AuAlS2 (space group C2/c), +1.5% biaxial strain in the (001) plane, other dimensions held; r²SCAN; lowest optical phonon at the zone centre (negative if imaginary) 55.48 cm⁻¹; mean electronic relative permittivity 7.623; long-wavelength refractive index (mean over directions) 2.761
BrCs2FrI2 (space group Cm); PET-MAD-S 1.6 (machine-learned potential); lowest optical phonon at the zone centre (negative if imaginary) 22.35 cm⁻¹
AgO3Ta (space group R-3c), N at the O position (NO), in equilibrium with the host's decomposition products; r2SCAN with HSE06 band edges (remark: further charges may be stable); formation energy with Fermi level at valence band top (charge -1) 6.66 eV
CaSiN2 (space group Cmce); r²SCAN; electron mass (along c) 1.1 m_e; electron mass (along b) 1.3 m_e; electron mass (along a) 2.3 m_e
BaCuSe4Sn2 (space group Cmcm); r2SCAN+rVV10; mean interband ε2 from 800 to 2500 nm 6.3
BaLaPt4Ge4 (space group Pm); r²SCAN; resistivity times mean free path along worst axis 52.3 ×10⁻¹⁶ Ω m²
In4Se3S (space group P63mc), at 600 K; r2SCAN+rVV10; median speed (heat carriers along the best direction) 1.4 km/s; median lifetime (heat carriers along the best direction) 17 ps
Fe3Ni2Rh3 (space group Immm); r²SCAN; magnetic moment 1.81 μB per atom
Ag8In3Sn (space group R3m), at the lattice parameters of Cu8In3Sn; optPBE-vdW; density of states within about 0.4 eV of the Fermi level 0.253 states/eV per atom
GeTe3Y (space group Cmc2_1), temperature: 300; r2SCAN+rVV10; lattice thermal conductivity in its best direction at 300 K by the Boltzmann equation in r2SCAN 3.88 W/(m K); mean lattice thermal conductivity with one isotope of each element at 300 K by the Boltzmann equation in r2SCAN 2.91 W/(m K); share of the heat-carrying phonons' scattering that is by four-phonon collisions at 300 K by the Boltzmann equation in r2SCAN 8.4 %; free path beyond which half of the heat is carried at 300 K by the Boltzmann equation in r2SCAN 70.1 nm; lattice thermal conductivity along a at 300 K by the Boltzmann equation in r2SCAN 3.79 W/(m K); lattice thermal conductivity along b at 300 K by the Boltzmann equation in r2SCAN 3.88 W/(m K)
CuH4MgNa (space group P2_1/m); r²SCAN; nearest neighbours (Cu–H) 1.59 Å; nearest neighbours (Mg–H) 2.06 Å; nearest neighbours (Na–H) 2.39 Å
BaHIS (space group P6_3mc); r²SCAN; shear modulus (Hill average) 6.85 GPa; Young's modulus (Hill average) 18.32 GPa; elastic constant C11 28.99 GPa; elastic constant C12 19.16 GPa; elastic constant C13 11.78 GPa
AlNb6Ti8 (space group R-3); r²SCAN; states at the Fermi level per eV per atom of its element (Ti 3d) 0.98; states at the Fermi level per eV per atom of its element (Nb 4d) 0.73; states at the Fermi level per eV per atom of its element (Al 3p) 0.14
jimboite (B2Mn3O6), (001) slab, top layer Mn, then 2 O, from the bulk band edges; r2SCAN+U; surface ionization energy 4.78 eV
PtRb2Se2 (space group Immm), calculated at 600 K; r2SCAN+rVV10; median speed (heat carriers along the worst direction) 1.1 km/s; median lifetime (heat carriers along the worst direction) 6.2 ps
BGa7N8 (space group Cm), mobile electrons; r2SCAN with spin–orbit coupling; Seebeck coefficient at 600 K (doping 1e+18 per cm³) -395 μV/K; Seebeck coefficient at 600 K (doping 1e+19 per cm³) -206 μV/K; Seebeck coefficient at 600 K (doping 1e+20 per cm³) -68 μV/K